{"compound": "Ca2MnCu3Ge4", "space_group": "P-4m2", "method": "r²SCAN", "N(EF) [per eV per atom]": 0.33}
{"compound": "Pt4TaHf", "space_group": "#12", "method": "r²SCAN", "N(EF) [per eV per atom]": 0.27}
{"compound": "AlMn2TiC2", "space_group": "#194", "method": "r²SCAN", "N(EF) [per eV per atom]": 0.42}
{"compound": "CaLa5Se8", "space_group": "I-4", "method": "r2SCAN+rVV10", "N(EF) [per eV per atom]": 0.56}